Simulation summary

r²SCAN gives Ag₅SbSe₅ [C2/m, monoclinic] a L* (CIELAB colour) of 67, a redness (a*) of 1, a b* coordinate in CIELAB colour space of -1 and a C* (CIELAB color) of 1.

r²SCAN+rVV10 gives Ra₂SbI [R3̄m, rhombohedral] an I-site V_zz of -3.86 ×10²¹ V/m², a (V_xx − V_yy)/V_zz at the I site of 0.00, an I quadrupolar coupling constant C_Q (absolute value) of 64.3 MHz and a position of the highest-frequency peak in the iodine NQR spectrum of 19.3 MHz.

r²SCAN+rVV10 predicts that BiCrSe₂ (bismuth chromium selenide) [P2₁/m, monoclinic] has a plasma energy of 4.34 eV, an RMS Fermi velocity of 11.0 ×10⁵ m/s, a product of electrical resistivity ρ and carrier mean free path λ of 29.1 ×10⁻¹⁶ Ω m², a minimum plasma energy ħω_p of 0.93 eV, a maximum plasma frequency of 5.46 eV and a ρλ product along the best axis of 18.4 ×10⁻¹⁶ Ω m².

HSE predicts that Zr on La's site in amorphous La2Si2O7 (mean over sites) (remark: this method missed its lab check; a learned potential made the glass) has a vertical charge transition level above the VBM, charge 0 to +1 of 3.38 eV, an unrelaxed charge transition level, energy below E_CBM, 0 → +1 in the 0 geometry of 2.48 eV, a vertical charge transition level above the VBM, charge -1 to 0 of 2.58 eV and an unrelaxed charge transition level, energy below E_CBM, -1 → 0 in the -1 geometry of 3.26 eV.

r²SCAN predicts that Y₃In₂Ga₃O₁₂ garnet has an energy above the convex hull of 0.0 meV atom⁻¹, a cohesive energy E_c of 5.73 eV atom⁻¹ and a density of 5.98 g/cm^3.

r²SCAN gives trigonal silver fulminate (AgCNO) [R3̄, rhombohedral] an avg. Bader charge (Ag) of 0.59 e, an avg. Bader charge (C) of 0.62 e, an avg. Bader charge (O) of -0.53 e and an avg. Bader charge (N) of -0.68 e.

r²SCAN+rVV10 gives Ni₂SbTe₂ [P6₃/mmc, hexagonal] a R at λ = 450 nm of 58 %, a R at λ = 550 nm of 56 %, a R at λ = 633 nm of 59 % and a R at λ = 650 nm of 59 %.

LAK gives CsCl-type PdIn (-1.5% biaxial strain in the (111) plane) an average DOS within approximately ±0.2 eV of the Fermi level of 0.319 states/eV per atom, a ⟨v_F⟩ of 11.09 10⁵ m/s, a strain energy per atom of 4.813 meV atom⁻¹ and an average of the two in-plane principal stresses (tension taken as positive) of -2.806 GPa.

r²SCAN+U gives Sr₄MnFe₃O₁₂ (strontium manganese iron oxide) [Im3̄m, cubic] a Sr-site V_zz of -0.35 ×10²¹ V/m², a (V_xx − V_yy)/V_zz at the Sr site of 0.00, a Sr quadrupolar coupling constant C_Q (absolute value) of 2.59 MHz, a position of the highest-frequency peak in the strontium NQR spectrum of 0.432 MHz, a Mn-site V_zz of 0.00 ×10²¹ V/m² and a Fe-site V_zz of -0.80 ×10²¹ V/m².

r²SCAN gives the Hf-Ta-Al compound HfTaAl₆ [P4/mmm, tetragonal] a density of 6.64 g/cm^3, a formation energy with respect to competing phases of 8 meV atom⁻¹, a cohesive energy E_c of 4.88 eV atom⁻¹ and a DOS at the Fermi level of 0.20 per eV per atom.

r²SCAN predicts that RbK₂YV₂O₈ [P3̄m1, trigonal] has a bulk elastic modulus of 51 GPa.

GGA-PBEsol gives a neutral Y monovacancy (V_Y) (site 3 of 3) in Y₄S₃O₄ [Amm2, orthorhombic] (33-atom cell, from the pure elements) a formation energy E_f of 11.2 eV.

r²SCAN predicts that the Hf-Pt-Sn compound HfPt₉Sn₂ [P4/mmm, tetragonal] has an average DOS within approximately ±0.4 eV of the Fermi level of 0.293 states/eV per atom.

HSE06 with spin–orbit coupling gives conduction electrons in SrGa₂Te₄ (strontium gallium telluride) [I422, tetragonal] a thermopower at 900 K for a doping level of 1e+18 cm⁻³ of -387 μV/K, a thermopower at 900 K for a doping level of 1e+19 cm⁻³ of -249 μV/K and a thermopower at 900 K for a doping level of 1e+20 cm⁻³ of -93 μV/K.

r²SCAN predicts that Ca4Ge5Si2 [P2/m] has a ρλ along the worst axis of 28.7 ×10⁻¹⁶ Ω m².

r²SCAN gives a (101̄0) slab of dimagnesium silicate [P3̄m1, trigonal] (outermost layer O, subsurface 2 Mg, from the bulk band edges) a surface electron affinity of 0.4 eV.

r²SCAN+U+rVV10 gives KBaCrCl₆ (potassium barium chromium chloride) [P3̄1c, trigonal] a 300 K effective density of valence-band states N_V of 9.9e+20 per cm³, a ΔE to next VB (same spin) of 0.00 eV and a separation of the valence-band edges of the two spin channels of 0.00 eV.

r²SCAN predicts that La₃AlCrS₇ (lanthanum aluminum chromium sulfide) [P2₁, monoclinic] has an energy above the convex hull of 0.0 meV atom⁻¹, a cohesive energy E_c of 5.32 eV atom⁻¹ and a density of 4.33 g/cm^3.

r²SCAN with HSE06's shift gives amorphous Si₆₉H₃₁ (mass density 1.891 g cm⁻³) (remark: a learned potential made the glass; this method failed a lab check: refractive index) a RI at 633 nm of 3.466.

SCAN predicts that RbRhSe2 [R3m] has a ΔH_f of -0.8 eV atom⁻¹.

r²SCAN+rVV10 predicts that La₂YScSe₆ (lanthanum yttrium scandium selenide) [P2₁/c, monoclinic] has a F_vib(50 K) of 24 meV atom⁻¹, a F_vib(100 K) of 19 meV atom⁻¹, a F_vib(200 K) of -5 meV atom⁻¹, a F_vib(298 K) of -41 meV atom⁻¹, a F_vib(600 K) of -193 meV atom⁻¹ and a F_vib(1000 K) of -455 meV atom⁻¹.

r²SCAN+U shifted to the HSE06 gap gives Na₂MgMoO₄ (sodium magnesium molybdenum oxide) [P2/m, monoclinic] a calculated absorption onset relative to the band gap of 0.24 eV, a direct absorption onset at α = 10 μm⁻¹ of 3.93 eV, a linear absorption coefficient (direct transitions, 589 nm) of 0.038 per μm and a theoretical maximum power conversion efficiency of a 0.5 μm thick solar cell from direct absorption of 11.2 %.

r²SCAN gives potassium dithorium phosphate [C2/c, monoclinic] a ΔH_f of -3.1 eV atom⁻¹.

r²SCAN predicts that D023 hafnium trialuminide has a plasma energy ħω_p of 4.7 eV, an rms Fermi velocity of 0.73 ×10⁶ m/s, a ħω_ln of 23 meV, a ħω̄_2 of 28 meV, a product λ⟨ω²⟩ of electron-phonon coupling strength and mean-square phonon energy of 180 meV² and a median phonon energy weighted by α²F(ω)/ω of 26 meV.